Calculations on strontium lead hafnium oxide (SrPb2Hf3O9) in Cmmm, orthorhombic with hybrid DFT (HSE06) yield an average volume per atom of 14 A^3/atom.
With rMS-RPBEl, we obtain for GaAl3N2As2 in P3m1 an average volume per atom of 17 A^3/atom.